First-principles data

| formula | space group | functional | result |
|---|---|---|---|
| ZnHg3S3Te | Pmn21 | HSEsol | unit cell volume 407.1 Å³; number of atoms in the cell 16 |
| BaBe2NiB2O6F2 | P-3 | PBEsol | unit cell volume 137.8 Å³; number of formula units Z 1 |
| WMo2S6 | Cmcm | HSE06+D3 | cell volume V (36 atoms) 600.8 Å³ |
| Rb2NaHoCl6 | I4/m | r²SCAN+rVV10 | conventional cell volume 571.6 Å³; number of formula units Z 2; volume per atom 28.58 Å³ |
| RbLiGeF6 | P312 | HSE06 | conventional cell volume (9 atoms) 142.0 Å³ |
| TaTiPtAl3 | P63mc | BEEF-vdW | cell volume (Z = 2) 188.4 Å³ |
| WGe2 | I4/mmm | r2SCAN | cell volume 90.34 Å³; number of formula units Z 2; volume per atom 15.06 Å³ |
| PbNb6S16 | Amm2 | PET-OMat-S (machine-learned potential) | unit cell volume 1076 Å³; number of formula units Z 2 |